Calculated properties

With PET-OMAD-S (machine-learned potential), we obtain for tetragonal In₃N₂As (space group I-4m2) a unit cell volume (12 atoms) of 229.5 Å³ and a volume per atom of 19.13 Å³.
With r2SCAN+rVV10, we obtain for monoclinic Li₂AgYBr₆ (space group C2) a unit cell volume of 530.8 Å³ and a number of atoms in the cell of 20.
Calculations on CeRh3 (space group Pm-3m) with PET-OMat (a learned potential that was trained on PBE), at its own relaxed structure and not DFT's yield a unit cell volume of 66.88 Å³, a number of atoms in the cell of 4 and a volume per atom of 16.72 Å³.
With SevenNet-0 (machine-learned potential), we obtain for TiFePb2O6 (space group Fm-3m) a unit cell volume of 500.6 Å³ and a number of formula units Z of 4.
With DFT (PBEsol), we obtain for hcp In (space group P6₃/mmc) a unit cell volume (2 atoms) of 51.51 Å³.
Calculations on monoclinic ZnCd₃S₄ (space group Cm) with PET-OMAD-S (machine-learned potential) yield a unit cell volume of 372.4 Å³ and a number of formula units Z of 2.
Calculations on monoclinic YInGa₂N₄ (space group Cm) with r2SCAN meta-GGA yield a unit cell volume of 190.7 Å³ and a number of formula units Z of 2.
With HSE06 hybrid DFT, we obtain for orthorhombic ZrNbMo₂Si₂ (space group Pmn2₁) a unit cell volume (12 atoms) of 191.2 Å³.